First-principles data

1. IrPtGeSi (space group Pmn2₁, no. 31): PET-OMat-S (machine-learned potential) lowest zone-center optical phonon frequency (negative if imaginary) 60.61 cm⁻¹
2. MgHg₂SSe₂ (space group Cmc2₁, no. 36): PET-MAD-S 1.6 (machine-learned potential) lowest zone-center optical phonon frequency (negative if imaginary) 20.56 cm⁻¹
3. Cd2Hg2SeS2Te (space group Pm), +1% uniaxial strain along [010]: Stillinger-Weber (force field) lowest zone-center optical phonon frequency (negative if imaginary) 51.80 cm⁻¹
4. CuZnGe (space group F4̄3m, no. 216): r2SCAN lowest zone-center optical phonon frequency (negative if imaginary) 144.7 cm⁻¹, electron-phonon coupling strength λ 0.483, 300 K electron mean free path 11.73 nm
5. titanium tritelluride (TiTe₃) (space group P4/mmm, no. 123): PBEsol lowest zone-center optical phonon frequency (negative if imaginary) 48.76 cm⁻¹
6. Cs₂BaSn₂Te₄ (space group C2/m, no. 12): MACE-MPA-0 (machine-learned potential) lowest zone-center optical phonon frequency (negative if imaginary) 24.74 cm⁻¹
7. Pb2CoZnO2Se2 (space group P3m1): HISS (remark: not the ground state) lowest zone-center optical phonon frequency (negative if imaginary) 31.74 cm⁻¹
8. Rb₄HCl₂Br (space group P2/m, no. 10): PBEsol lowest zone-center optical phonon frequency (negative if imaginary) 35.91 cm⁻¹, ⟨ε∞⟩ 2.550, direction-averaged n(0) 1.597
9. Hf₂N₂S (space group I4/mmm, no. 139): HSE06 lowest zone-center optical phonon frequency (negative if imaginary) 32.12 cm⁻¹
10. CdSnSe (space group P3m1, no. 156): r2SCAN lowest zone-center optical phonon frequency (negative if imaginary) 60.08 cm⁻¹
11. ordered Ga₀.₂In₀.₈As (space group Cm, no. 8): r2SCAN lowest zone-center optical phonon frequency (negative if imaginary) 50.68 cm⁻¹
12. ordered ZrPtGe₀.₅Sn₀.₅ (space group R3m, no. 160), fixed Ti₂Pt₂GeSn cell: PBEsol lowest zone-center optical phonon frequency (negative if imaginary) 88.52 cm⁻¹, ⟨ε∞⟩ 16.20, direction-averaged n(0) 4.024